{"compound": "FeNiRh", "space_group": "#107", "method": "r2SCAN", "energy above the ground-state hull [meV atom⁻¹]": 98, "cohesive energy (E_coh) [eV atom⁻¹]": 4.99, "DOS(EF) [per eV per atom]": 1.00, "bare electronic specific heat coefficient γ [mJ/(mol K²)]": 7.11, "volumetric mass density [g/cm³]": 9.65}
{"compound": "Ag4AuF", "space_group": "#123", "method": "r2SCAN", "energy above the ground-state hull [meV atom⁻¹]": 28, "cohesive energy (E_coh) [eV atom⁻¹]": 3.06, "DOS(EF) [per eV per atom]": 0.20, "bare electronic specific heat coefficient γ [mJ/(mol K²)]": 2.88, "volumetric mass density [g/cm³]": 11.24, "ΔEf with SOC [eV atom⁻¹]": -0.426}
{"compound": "CaYIn2", "space_group": "Fm-3m", "method": "r2SCAN", "energy above the ground-state hull [meV atom⁻¹]": 28, "cohesive energy (E_coh) [eV atom⁻¹]": 3.33, "DOS(EF) [per eV per atom]": 0.48, "bare electronic specific heat coefficient γ [mJ/(mol K²)]": 4.56, "volumetric mass density [g/cm³]": 5.46}
{"compound": "HfWMn", "space_group": "#74", "method": "r2SCAN", "energy above the ground-state hull [meV atom⁻¹]": 64, "cohesive energy (E_coh) [eV atom⁻¹]": 5.97, "DOS(EF) [per eV per atom]": 0.45, "bare electronic specific heat coefficient γ [mJ/(mol K²)]": 3.21, "volumetric mass density [g/cm³]": 14.02, "ΔEf with SOC [eV atom⁻¹]": -0.112}
{"compound": "Sc2HfNbO", "space_group": "#123", "method": "r2SCAN", "energy above the ground-state hull [meV atom⁻¹]": 121, "cohesive energy (E_coh) [eV atom⁻¹]": 5.90, "DOS(EF) [per eV per atom]": 0.62, "bare electronic specific heat coefficient γ [mJ/(mol K²)]": 7.30, "volumetric mass density [g/cm³]": 7.26, "ΔEf with SOC [eV atom⁻¹]": -1.165}
{"compound": "Sc5Co2Ir", "space_group": "#140", "method": "r2SCAN", "energy above the ground-state hull [meV atom⁻¹]": 66, "cohesive energy (E_coh) [eV atom⁻¹]": 5.02, "DOS(EF) [per eV per atom]": 0.64, "bare electronic specific heat coefficient γ [mJ/(mol K²)]": 12.16, "volumetric mass density [g/cm³]": 6.03, "ΔEf with SOC [eV atom⁻¹]": -0.430}
{"compound": "Hf3TiRu2", "space_group": "P4/mmm", "method": "r2SCAN", "energy above the ground-state hull [meV atom⁻¹]": 31, "cohesive energy (E_coh) [eV atom⁻¹]": 6.61, "DOS(EF) [per eV per atom]": 0.68, "bare electronic specific heat coefficient γ [mJ/(mol K²)]": 9.54, "volumetric mass density [g/cm³]": 12.16, "ΔEf with SOC [eV atom⁻¹]": -0.559}
{"compound": "TiTaNi14", "space_group": "#123", "method": "r2SCAN", "energy above the ground-state hull [meV atom⁻¹]": 33, "cohesive energy (E_coh) [eV atom⁻¹]": 5.03, "DOS(EF) [per eV per atom]": 0.74, "bare electronic specific heat coefficient γ [mJ/(mol K²)]": 28.0, "volumetric mass density [g/cm³]": 9.77, "ΔEf with SOC [eV atom⁻¹]": -0.170}
{"compound": "Hf4Mn7Ge6", "space_group": "#229", "method": "r2SCAN", "energy above the ground-state hull [meV atom⁻¹]": 96, "cohesive energy (E_coh) [eV atom⁻¹]": 4.60, "DOS(EF) [per eV per atom]": 0.50, "bare electronic specific heat coefficient γ [mJ/(mol K²)]": 20.1, "volumetric mass density [g/cm³]": 9.67, "ΔEf with SOC [eV atom⁻¹]": -0.404}
{"compound": "Nb5Ga2Ge", "space_group": "#140", "method": "r2SCAN", "energy above the ground-state hull [meV atom⁻¹]": 32, "cohesive energy (E_coh) [eV atom⁻¹]": 5.66, "DOS(EF) [per eV per atom]": 0.72, "bare electronic specific heat coefficient γ [mJ/(mol K²)]": 13.60, "volumetric mass density [g/cm³]": 8.37}
{"compound": "Ho4Rh7Ge6", "space_group": "#229", "method": "r2SCAN", "energy above the ground-state hull [meV atom⁻¹]": 0.0, "DOS(EF) [per eV per atom]": 0.50, "bare electronic specific heat coefficient γ [mJ/(mol K²)]": 20.1, "volumetric mass density [g/cm³]": 10.48}
{"compound": "SrCa3Ir", "space_group": "#12", "method": "r2SCAN", "energy above the ground-state hull [meV atom⁻¹]": 16, "cohesive energy (E_coh) [eV atom⁻¹]": 3.28, "DOS(EF) [per eV per atom]": 0.53, "bare electronic specific heat coefficient γ [mJ/(mol K²)]": 6.25, "volumetric mass density [g/cm³]": 3.75, "ΔEf with SOC [eV atom⁻¹]": -0.224}
{"compound": "Li3Nb4VO12", "space_group": "#1", "method": "r²SCAN+U", "energy above the ground-state hull [meV atom⁻¹]": 30, "DOS(EF) [per eV per atom]": 0.21, "bare electronic specific heat coefficient γ [mJ/(mol K²)]": 9.8, "volumetric mass density [g/cm³]": 4.91}
{"compound": "Ag2GaAl6", "space_group": "Immm", "method": "r2SCAN", "energy above the ground-state hull [meV atom⁻¹]": 87, "cohesive energy (E_coh) [eV atom⁻¹]": 3.28, "DOS(EF) [per eV per atom]": 0.37, "bare electronic specific heat coefficient γ [mJ/(mol K²)]": 7.92, "volumetric mass density [g/cm³]": 4.99}
{"compound": "NaPtIn5", "space_group": "#123", "method": "r2SCAN", "energy above the ground-state hull [meV atom⁻¹]": 33, "cohesive energy (E_coh) [eV atom⁻¹]": 3.02, "DOS(EF) [per eV per atom]": 0.36, "bare electronic specific heat coefficient γ [mJ/(mol K²)]": 5.95, "volumetric mass density [g/cm³]": 8.02, "ΔEf with SOC [eV atom⁻¹]": -0.333}
{"compound": "Ba6AgIn5", "space_group": "#65", "method": "r2SCAN", "energy above the ground-state hull [meV atom⁻¹]": 54, "cohesive energy (E_coh) [eV atom⁻¹]": 2.73, "DOS(EF) [per eV per atom]": 0.68, "bare electronic specific heat coefficient γ [mJ/(mol K²)]": 19.1, "volumetric mass density [g/cm³]": 5.48}